{"compound": "SnSi4C5", "space_group": "Cm", "method": "PET-MAD-S 1.6+D3(BJ) (machine-learned potential)", "conventional cell volume [Å³]": 227.3, "number of formula units Z": 2}
{"compound": "Cs4AuBr3", "space_group": "Cmmm", "method": "r2SCAN meta-GGA", "conventional cell volume [Å³]": 781.5, "number of atoms in the cell": 16}
{"compound": "platinum", "method": "revTPSS", "conventional cell volume [Å³]": 60.06, "number of atoms in the cell": 4}
{"compound": "Ni2AgGe", "space_group": "P4/mmm", "method": "DFT (PBEsol)", "conventional cell volume (Z = 1) [Å³]": 51.09}
{"compound": "CsHF", "space_group": "C2/m", "method": "DFT (PBEsol)", "conventional cell volume [Å³]": 270.3, "number of atoms in the cell": 12, "volume per atom [Å³]": 22.52}
{"compound": "Li4HfS4", "space_group": "I-42m", "method": "OFR2", "conventional cell volume [Å³]": 378.8, "number of atoms in the cell": 18, "volume per atom [Å³]": 21.04}
{"compound": "TaV2", "space_group": "I4/mmm", "method": "SevenNet-l3i5 (machine-learned potential)", "conventional cell volume [Å³]": 89.22, "number of formula units Z": 2}
{"compound": "SbRhF6", "space_group": "R-3", "method": "r2SCAN meta-GGA", "remark": "doubtful: it relaxed to a cell whose proportions differ from the given one's by over 8%", "conventional cell volume (hexagonal axes) [Å³]": 345.4, "number of atoms in the cell": 24}